r2SCAN+rVV10 gives Cs2SrBr2Cl2 in I4/mmm a Cs-site V_zz of -2.03 ×10²¹ V/m², an EFG asymmetry (Cs) of 0.00, a Cs quadrupolar coupling magnitude of 0.169 MHz, a position of the highest-frequency peak in the cesium NQR spectrum of 0.036 MHz, a Sr-site V_zz of 1.36 ×10²¹ V/m² and an EFG asymmetry (Sr) of 0.00.

r2SCAN meta-GGA gives the (11-20) surface plane of Mg2ScNbO6 in R3 (O-terminated, with O and O beneath, from the bulk band edges) a VBM depth below vacuum of 7.35 eV.

r2SCAN meta-GGA gives Cu2TiF8 in C2/m a ∂E_g/∂p of -26.2 meV/GPa, a theoretical volume deformation potential of the band gap a_V of 1.55 eV, a theoretical direct band gap deformation potential ∂E_g,dir/∂ln V of 1.56 eV, a d ln M/d ln V of -0.02 and a bulk modulus of 59.0 GPa.

r2SCAN meta-GGA gives TaGe2 in P6222 a Ta-projected ⟨ω_ph⟩ of 133 cm⁻¹ and a Ge-projected ⟨ω_ph⟩ of 181 cm⁻¹.

r2SCAN meta-GGA gives Sr2Pt2Al in Immm an average Bader volume of Sr of 19.5 Å^3, an average Bader volume of Pt of 33.1 Å^3 and an average Bader volume of Al of 14.2 Å^3.

HSE06 hybrid DFT predicts that MnGaGe in P4/nmm (-1.6% axial strain in the [100] direction) (remark: doubtful) has an E_strain of 1.494 meV atom⁻¹ and a tension-positive uniaxial stress of -1.742 GPa.

r2SCAN0 predicts that AlAsO3 in R-3 has a static ε_r of 6.1.

HSE06 hybrid DFT predicts that Cs2HfCl4Br2 in I4/mmm (remark: doubtful: it includes the strain energy of another functional's geometry) has a formation energy from the elements of -2.08 eV atom⁻¹.

r2SCAN meta-GGA gives CaAu2 in Imma (remark: without LO-TO splitting) a highest-frequency Γ mode without LO–TO splitting of 203 cm⁻¹.

r2SCAN+rVV10 predicts that NaAu3HfTe4 in P-43m has an effective mass of electrons of 0.16 m0.

r2SCAN meta-GGA gives BaWN3 in C2/m an elastic modulus c11 of 160 GPa, an elastic modulus c12 of 94.9 GPa, an elastic modulus c13 of 73.4 GPa, an elastic modulus c22 of 187 GPa, an elastic modulus c23 of 102 GPa and an elastic modulus c33 of 153 GPa.

r2SCAN meta-GGA gives TiTa3Ga2C2 in P3m1 an imaginary part of the interband dielectric function at 0.5 eV of 53, an imaginary part of the interband dielectric function at 0.75 eV of 28, an imaginary part of the interband dielectric function at 1 eV of 25, an imaginary part of the interband dielectric function at 1.25 eV of 28, an imaginary part of the interband dielectric function at 1.5 eV of 22 and an imaginary part of the interband dielectric function at 2 eV of 17.